According to MS0, MgBe3O4 in Cm has a cell volume V of 128.7 Å³ and a number of atoms in the cell of 16. According to r²SCAN, GeSi3 in P3m1 has a unit cell volume of 82.94 Å³ and a number of formula units Z of 1. According to r²SCAN, monoclinic Pt4B3 in C2/c has a unit cell volume of 343.1 Å³ and a number of atoms in the cell of 28. At the HSEsol level, AgSi29N40 in P1 shows a volume of the conventional unit cell (70 atoms) of 725.2 Å³. According to PBE, orthorhombic SnTi2HfO8 in Imm2 has a unit-cell volume of 280.7 Å³ and a number of atoms in the cell of 24. At the PBEsol+D3(BJ) level, tetragonal AlInSb2 in P-4m2 shows a unit-cell volume of 122.3 Å³ and a number of formula units Z of 1. At the vdW-DF-C09 level, tetragonal tungstia in P4/ncc shows a unit cell volume (Z = 4) of 212.1 Å³ and a volume per atom of 13.25 Å³. According to r2SCAN+D3(BJ), tetragonal lithium tetrathioantimonate in I-42m has a unit-cell volume of 341.2 Å³ and a number of formula units Z of 2. At the r²SCAN level, cubic GaMnPt2 in Fm-3m shows a volume of the unit cell (16 atoms) of 236.8 Å³. At the WC level, CdGa2Se4 in P-42m shows a unit-cell volume (7 atoms) of 177.2 Å³. At the PBEsol level, orthorhombic Na3CaS2O8F in Fmm2 shows a conventional cell volume of 789.6 Å³ and a number of atoms in the cell of 60. According to PET-OMAD-S (machine-learned potential), Ca2NCl in R-3m has a conventional cell volume (hexagonal axes, 12 atoms) of 221.0 Å³. According to r²SCAN, orthorhombic NiCo3Fe4B4 in Amm2 has a cell volume V (24 atoms) of 213.5 Å³ and a volume per atom of 8.896 Å³. At the optB88-vdW level, tetragonal elemental bromine in I4/mmm shows a cell volume V of 59.65 Å³ and a number of atoms in the cell of 2. At the MACE-MPA-0 (machine-learned potential) level, rhombohedral LiNaKAs in R3m shows a unit cell volume (hexagonal axes, 12 atoms) of 346.4 Å³. At the AM05 level, orthorhombic Cu2CsBr3 in Cmcm shows a unit cell volume of 703.6 Å³ and a number of formula units Z of 4.